Crystal & Symmetry & Functional & Result \\
\hline
monoclinic rubidium sodium thallium chloride (RbNa$_{2}$Tl$_{3}$Cl$_{6}$) & C2/m, No. 12 & r2SCAN+rVV10 & unit cell volume 693.8 Å³; number of formula units Z 2; volume per atom 28.91 Å³ \\
Y4N2Br3Cl3 & Cm & LDA & unit cell volume 537.6 Å³; number of formula units Z 2 \\
VCoB2 & Pnma & r2SCAN & unit cell volume (Z = 4) 135.8 Å³ \\
orthorhombic Hf-Mo-Ir compound Hf$_{4}$MoIr$_{3}$ & Fmmm, No. 69 & r2SCAN & unit cell volume (Z = 4) 554.5 Å³; volume per atom 17.33 Å³ \\
In4AlN5 & Cm & HSE06 & unit cell volume 286.4 Å³; number of formula units Z 2 \\
hexagonal Fe-Co-Ni compound FeCo$_{3}$Ni$_{3}$ & P6$_{3}$/m, No. 176 & EAM (force field) & unit cell volume (Z = 2) 155.5 Å³ \\
cubic Er-Sc-Pt compound ErScPt$_{2}$ & Fm$\bar{3}$m, No. 225 & PBE & unit cell volume (Z = 4) 311.0 Å³ \\
3R-lithium titanium disulfide & - & PET-OMat-S (machine-learned potential) & unit cell volume (hexagonal axes, 12 atoms) 192.7 Å³; volume per atom 16.06 Å³ \\
monoclinic GaIn$_{3}$NSb$_{3}$ & Pm, No. 6 & PBEsol & unit cell volume (Z = 1) 217.0 Å³; volume per atom 27.13 Å³ \\
trigonal W-Ta compound W$_{2}$Ta & P$\bar{3}$m1, No. 164 & PET-OMat-S (machine-learned potential) & unit cell volume (Z = 1) 50.24 Å³ \\
cubic perovskite STO & - & LAK & unit cell volume 61.25 Å³; number of atoms in the cell 5 \\
rhombohedral magnesium zinc oxide (MgZnO$_{2}$) & R3m, No. 160 & MACE-MPA-0+D3(BJ) (machine-learned potential) & unit cell volume (hexagonal axes, 12 atoms) 144.1 Å³; volume per atom 12.01 Å³ \\
CaSbAsO6 & P-31m & MACE-MPA-0 (machine-learned potential) & unit cell volume 234.2 Å³; number of atoms in the cell 18 \\
monoclinic Ta-Pt compound TaPt$_{5}$ & C2/m, No. 12 & EAM (force field) & unit cell volume 186.5 Å³; number of atoms in the cell 12; volume per atom 15.54 Å³ \\
Al1 As3 B1 In1 & Pmn21 & r2SCAN+D3(BJ)-ATM & unit cell volume 250.5 Å³; number of formula units Z 2 \\
tetragonal Ir-Cu compound IrCu$_{8}$ & I4/mmm, No. 139 & r2SCAN & unit cell volume 212.8 Å³; number of formula units Z 2 \\
rhombohedral calcium gold silicide (CaAu$_{2}$Si) & R$\bar{3}$m, No. 166 & PBEsol & unit cell volume (hexagonal axes, Z = 3) 247.0 Å³ \\
Nb4Mo2Si3Ge & Amm2 & PBEsol & unit cell volume 305.9 Å³; number of atoms in the cell 20 \\
CaF2-type cobalt disilicide & - & optB88-vdW & unit cell volume (12 atoms) 157.2 Å³ \\
orthorhombic Cs$_{2}$GeI$_{4}$ & Fmm2, No. 42 & r2SCAN+rVV10 & unit cell volume (Z = 4) 1293 Å³ \\
rhombohedral Pt-Ag compound PtAg & R$\bar{3}$m, No. 166 & PET-OMAD-S (machine-learned potential) & unit cell volume (hexagonal axes, Z = 6) 187.5 Å³ \\
cubic Cr-Ir-Al compound CrIrAl$_{2}$ & Fm$\bar{3}$m, No. 225 & r2SCAN & unit cell volume (16 atoms) 219.8 Å³; volume per atom 13.74 Å³ \\
monoclinic Ti-Mo-Cr compound Ti$_{2}$MoCr & P2$_{1}$/m, No. 11 & r2SCAN & unit cell volume 125.1 Å³; number of formula units Z 2; volume per atom 15.64 Å³ \\
rhombohedral Ga$_{7}$N$_{2}$As$_{5}$ & R3m, No. 160 & GFN1-xTB (tight binding) & unit cell volume (hexagonal axes) 871.6 Å³; number of atoms in the cell 42 \\
WPt & R-3m & r2SCAN & unit cell volume (hexagonal axes) 92.52 Å³; number of formula units Z 3; volume per atom 15.42 Å³ \\
trigonal NiTi$_{2}$CN$_{2}$ & P3m1, No. 156 & optB88-vdW & unit cell volume (6 atoms) 61.25 Å³ \\
monoclinic ThCsTe$_{2}$Br & P2$_{1}$/m, No. 11 & r2SCAN+rVV10 & unit cell volume 432.0 Å³; number of atoms in the cell 10 \\
orthorhombic strontium zinc oxide (SrZn$_{2}$O$_{3}$) & P2$_{1}$2$_{1}$2$_{1}$, No. 19 & r2SCAN & unit cell volume 367.7 Å³; number of atoms in the cell 24 \\
monoclinic Y-Co compound YCo$_{3}$ & C2/m, No. 12 & r2SCAN & unit cell volume 353.8 Å³; number of formula units Z 6 \\
Zr3In2Si & P4/mmm & PBEsol & unit cell volume 119.4 Å³; number of formula units Z 1 \\
silicon-III & - & GFN1-xTB (tight binding) & unit cell volume 322.8 Å³; number of atoms in the cell 16; volume per atom 20.17 Å³ \\
orthorhombic Zr-Ga-Cd-In compound Zr$_{5}$GaCdIn & Ima2, No. 46 & PBEsol & unit cell volume 664.4 Å³; number of atoms in the cell 32; volume per atom 20.76 Å³ \\